Calculated properties

[hybrid DFT (HSE06)] Cs2CoPd2Se4 in Fmmm: theoretical band gap = 1.82 eV
[DFT (r2SCAN)] Mg3Ir3Cu2B in P-62m: elastic stiffness constant C11 = 276 GPa, elastic stiffness constant C12 = 126 GPa, elastic stiffness constant C13 = 106 GPa, elastic stiffness constant C33 = 275 GPa, elastic stiffness constant C44 = 72.6 GPa
[r²SCAN + SOC] AgCuZrTe3 in C2/m (remark: The undoped crystal's own electrons and holes change the coefficient by 10 μV/K or more up to 10¹⁸ per cm³ at 300 K, up to 10¹⁹ at 600 K and up to 10²⁰ at 900 K, and the second set's often at heavier doping and lower temperature too. Those values hang on the gap, and on giving electrons and holes the same relaxation time. r2SCAN usually makes a gap too narrow. HSE06 gives these bands a gap of 0.54 eV): undoped Seebeck coefficient along the third-best conducting direction at 300 K = 353 μV K⁻¹, undoped Seebeck coefficient along the third-best conducting direction at 600 K = 245 μV K⁻¹, undoped Seebeck coefficient along the third-best conducting direction at 900 K = 196 μV K⁻¹
[r²SCAN+U] K2Cu3RhF12 in P-1: theoretical band gap = 0.53 eV